Simulation summary

| formula | symmetry | system | method | Curie-Weiss temperature by the fit to orders in HSE06 [K] |
|---|---|---|---|---|
| CrSbO4 | I41md | transition: Néel | HSE06 fit to orders | -41 |